Calculated properties

Calculations on RbZr2F9 (P321) with GGA-PBE yield a volume of the conventional unit cell of 260.4 Å³ and a number of formula units Z of 1.

Calculations on A15 trimolybdenum silicide (Pm-3n) with GGA-PBE yield a unit cell volume (8 atoms) of 118.3 Å³.

Calculations on Co2Zr2TiGe4 (Cm) with PET-OMat-S (machine-learned potential) yield a unit cell volume (Z = 2) of 287.7 Å³.

With rVV10, we obtain for C12H16CdN2O8 (C2/m) a unit-cell volume of 747.3 Å³ and a number of formula units Z of 2.

Calculations on aluminium niobate (AlNbO4) (Cmmm) with HSE06 hybrid DFT yield a unit cell volume (12 atoms) of 122.9 Å³.

With PET-MAD-S 1.6 (machine-learned potential), we obtain for Au4Cu4Ge (I4/mmm) a cell volume (18 atoms) of 270.6 Å³ and a volume per atom of 15.03 Å³.

With HSE06+D3(BJ), we obtain for gallium monofluoride (GaF) (Imma) a volume of the conventional unit cell (Z = 4) of 136.1 Å³.

With GGA-PBEsol, we obtain for HoAg2Si2 (I4/mmm) a conventional cell volume (Z = 2) of 176.9 Å³ and a volume per atom of 17.69 Å³.